{"formula": "CaSnGe", "sg": "Cmcm, #63", "xc": "DFT-r2SCAN", "reflectance at a wavelength of 450 nm [%]": 48, "reflectance at a wavelength of 550 nm [%]": 60, "reflectance at a wavelength of 633 nm [%]": 63, "reflectance at a wavelength of 650 nm [%]": 64}
{"formula": "LaAu₂InAl", "sg": "P4/nmm, #129", "xc": "DFT-r2SCAN", "abs. cross section per particle volume (small sphere in water, 400–700 nm) [μm²/μm³]": 22, "abs. cross section per particle volume (small sphere in water, 700–1350 nm) [μm²/μm³]": 6.3}
{"formula": "ordered In₀.₂₅Ga₀.₅Al₀.₂₅Sb", "sg": "Amm2, #38", "case": "-3% biaxial strain in (100), no Poisson relaxation", "xc": "B3LYP", "calculated minimum direct energy gap [eV]": 1.254}
{"formula": "Sr3Si2As4", "sg": "C2/c", "case": "neutral Si vacancy, Si-rich", "xc": "r2SCAN+rVV10", "change in total magnetic moment [Bohr magnetons]": 0.0}
{"formula": "Ta₄MoOSe₉", "sg": "R3m, #160", "xc": "r2SCAN+rVV10", "average volume of tantalum atoms by Bader partitioning [Å^3]": 13.6, "average volume of molybdenum atoms by Bader partitioning [Å^3]": 14.1, "average volume of oxygen atoms by Bader partitioning [Å^3]": 14.6, "average volume of selenium atoms by Bader partitioning [Å^3]": 25.3}
{"formula": "HfS2", "sg": "R-3m", "xc": "r2SCAN+rVV10", "electron DOS mass m_de [m_e]": 1.8, "CB effective density of states at room temperature [per cm³]": 6.1e+19, "ΔE to next CB [eV]": 0.17, "hole effective mass [m_e]": 0.85, "m*_DOS,h [m_e]": 3.0, "effective density of states at the valence band edge at room temperature [per cm³]": 1.3e+20}
{"formula": "AlB3N3As", "sg": "Cm", "case": "on the lattice of AlB3N3P", "xc": "DFT-r2SCAN", "mean nearest-neighbour distance [Å]": 1.568, "average As-site bond length (3 nearest neighbors) [Å]": 1.967}
{"formula": "Ba₆IrP₂Br₃", "sg": "C2/m, #12", "xc": "r2SCAN+rVV10", "heat capacity per unit mass at constant volume and 298 K [J g⁻¹ K⁻¹]": 0.222}
{"formula": "rutile SnO₂", "sg": "P4₂/mnm, #136", "xc": "r2SCAN, Reuss's bound at 300 K", "bulk elastic modulus [GPa]": 197, "experimental value": "bulk modulus 203 GPa (rutile)"}
{"formula": "CoAl", "sg": "P6/mmm", "xc": "DFT-HSE06", "remark": "without LO-TO splitting", "highest Γ-point phonon frequency [1/cm]": 396}
{"formula": "Ca3Ge2P4", "sg": "P21/c", "xc": "DFT-r2SCAN", "bulk elastic modulus [GPa]": 58}
{"formula": "La₁₂Ni₆Pb", "sg": "Im3̄, #204", "xc": "DFT-r2SCAN", "formation energy [eV atom⁻¹]": -0.31}